Meep, on r2SCAN with the gap of HSE06 predicts that ferrous molybdate (No. 2) has a wire grid's extinction ratio at 365 nm of 5.5 dB and a wire grid's transmittance at 365 nm of 70 %.